Computed values

Crystal & Symmetry & Theory & Result \\
\hline
2H-lead iodide & - & r2SCAN+D3(BJ) & unit-cell volume 128.8 Å³; number of atoms in the cell 3 \\
CrRh2 & Cmcm & LDA & unit-cell volume 149.6 Å³; number of atoms in the cell 12 \\
H2 Na1 O2 Rb1 & Pm, monoclinic & SevenNet-0 (machine-learned potential) & unit-cell volume 103.0 Å³; number of formula units Z 1 \\
Ba4 Se1 Te3 & Pm$\bar{3}$m, cubic & r²SCAN & unit-cell volume 338.8 Å³; number of formula units Z 1 \\
Cs1 H2 Na1 Pt1 & R3m, rhombohedral & r²SCAN & unit-cell volume (hexagonal axes) 416.5 Å³; number of atoms in the cell 15 \\
Y6Se5S & C2/m & r²SCAN & unit-cell volume 565.7 Å³; number of atoms in the cell 24 \\
Ag3Pt2Cu3 & C2/m & PET-OMat-S (machine-learned potential) & unit-cell volume 241.5 Å³; number of formula units Z 2 \\
Mg1 O6 Pd3 & Cmmm, orthorhombic & r²SCAN & unit-cell volume 219.2 Å³; number of atoms in the cell 20 \\
Ga5 In1 Pd1 & P4/mmm, tetragonal & r²SCAN & unit-cell volume 133.5 Å³; number of formula units Z 1 \\
orthorhombic perovskite TbRhO$_3$ & - & r2SCAN+U & unit-cell volume 229.4 Å³; number of formula units Z 4 \\
trigonal selenium & - & r2SCAN+D3(BJ) & unit-cell volume 81.03 Å³; number of atoms in the cell 3 \\
N3 Nb1 Ti1 Zr1 & P3m1, trigonal & HSE & unit-cell volume 63.31 Å³; number of formula units Z 1 \\
zirconium nickel tin & P$\bar{6}$2m, hexagonal & r²SCAN & unit-cell volume 160.5 Å³; number of atoms in the cell 9; volume per atom 17.84 Å³ \\
Ti2Al5Ag & Amm2 & EAM (force field) & unit-cell volume 278.4 Å³; number of formula units Z 2 \\
Pt3 Sn1 Te8 & P$\bar{3}$m1, trigonal & MACE-MPA-0 (machine-learned potential) & unit-cell volume (12 atoms) 324.4 Å³; volume per atom 27.03 Å³ \\
L12 LaPd$_3$ & Pm$\bar{3}$m, cubic & GGA-PBE & unit-cell volume 75.70 Å³; number of atoms in the cell 4 \\
ilmenite cadmium metastannate & R$\bar{3}$, rhombohedral & PET-MAD-S 1.6 (machine-learned potential) & unit-cell volume (hexagonal axes) 390.2 Å³; number of atoms in the cell 30; volume per atom 13.01 Å³ \\
Ba2In2O5 & Ima2 & SevenNet-0+D3(BJ) (machine-learned potential) & unit-cell volume 625.6 Å³; number of atoms in the cell 36 \\
As1 Au1 Sr2 & R3m, rhombohedral & vdW-DF3-opt1 & unit-cell volume (hexagonal axes) 380.7 Å³; number of formula units Z 3 \\
Ca1 Li1 P1 & Pnma, orthorhombic & HSE & unit-cell volume 227.8 Å³; number of atoms in the cell 12; volume per atom 18.98 Å³ \\
tetragonal thallium monoselenide & - & SCAN & unit-cell volume 463.2 Å³; number of formula units Z 8 \\
gamma-indium(III) selenide & P6$_1$, hexagonal & r2SCAN+rVV10 & unit-cell volume 866.1 Å³; number of formula units Z 6 \\
Ru2PdPtO8 & Immm & HISS & unit-cell volume (24 atoms) 246.1 Å³; volume per atom 10.26 Å³ \\
F3 Fe1 O1 Zn1 & Cc, monoclinic & r2SCAN+U & unit-cell volume 271.7 Å³; number of atoms in the cell 24; volume per atom 11.32 Å³ \\